- PbPt$_2$Er$_2$Sm$_3$ (I$\bar{4}$2m, no. 121): r2SCAN unit cell volume 846.4 Å³, number of atoms in the cell 32, volume per atom 26.45 Å³
- MgMo$_2$OHTe$_4$Br (P3m1, no. 156): HSE06+D3 cell volume V (Z = 1) 196.3 Å³
- WCaSrO$_5$ (P1, no. 1): MACE-MPA-0 (machine-learned potential) volume of the conventional unit cell (Z = 1) 132.5 Å³, volume per atom 16.57 Å³
- rhombohedral ZnB₂GeO₆ (R3̄): B3LYP unit cell volume (hexagonal axes, 30 atoms) 270.0 Å³
- SnMgAg$_2$Te$_4$ (I$\bar{4}$, no. 82): r2SCAN conventional cell volume 537.8 Å³, number of formula units Z 2
- hcp Ni: r2SCAN+rVV10 unit cell volume 20.95 Å³, number of atoms in the cell 2
- Ni$_3$CoMo (Cm, no. 8): PBEsol unit cell volume 111.8 Å³, number of atoms in the cell 10
- monoclinic NaCo₂(SeO₄)₂(OH)·H₂O (Cm): r2SCAN+U unit-cell volume 389.2 Å³, number of atoms in the cell 36
- IrRuCa$_2$O$_6$ (C2/m, no. 12): r2SCAN cell volume V 226.6 Å³, number of atoms in the cell 20
- SnPb2TeO4Br2 (Amm2): MACE-MPA-0 (machine-learned potential) conventional cell volume 420.8 Å³, number of atoms in the cell 20
- NiCu2Sn4 (C2/m): HSE06 conventional cell volume (Z = 2) 266.7 Å³
- Hg$_8$Cd$_2$Se$_3$S$_5$Te$_2$ (C2, no. 5): Stillinger-Weber (force field) cell volume V (40 atoms) 1098 Å³, volume per atom 27.46 Å³
- Ga$_{15}$HgCo$_4$La$_5$ (I4mm, no. 107): PBE volume of the conventional unit cell (50 atoms) 989.5 Å³, volume per atom 19.79 Å³
- rhombohedral KZn₂(BO₃)Cl₂ (R32): r2SCAN unit cell volume (hexagonal axes, 27 atoms) 559.4 Å³, volume per atom 20.72 Å³
- Au$_3$AgRb$_4$ (Im$\bar{3}$m, no. 229): r2SCAN cell volume (16 atoms) 563.2 Å³
- InSc$_2$AlN$_4$ (P2/m, no. 10): r2SCAN unit cell volume 88.19 Å³, number of formula units Z 1, volume per atom 11.02 Å³
- cassiterite (SnO$_2$): r2SCAN volume of the conventional unit cell 72.87 Å³, number of atoms in the cell 6
- Cu$_3$PdAs$_2$ (P$\bar{4}$m2, no. 115): LDA cell volume V (6 atoms) 83.77 Å³
- Na3GaH6 (Fm-3m): r2SCAN cell volume 460.0 Å³, number of atoms in the cell 40
- Ru$_7$Ti (Cmm2, no. 35): PBEsol volume of the unit cell 216.3 Å³, number of atoms in the cell 16, volume per atom 13.52 Å³
- Sn4Se3S3 (P2/m): rVV10 cell volume (10 atoms) 255.9 Å³
- HfCaSb$_2$ (R3m, no. 160): MACE-MPA-0 (machine-learned potential) unit cell volume (hexagonal axes, Z = 3) 341.6 Å³
- CdSiO3 (Imm2): r2SCAN unit-cell volume (Z = 4) 194.9 Å³
- Zr$_2$Hf (P6/mmm, no. 191): r2SCAN volume of the conventional unit cell 67.92 Å³, number of formula units Z 1, volume per atom 22.64 Å³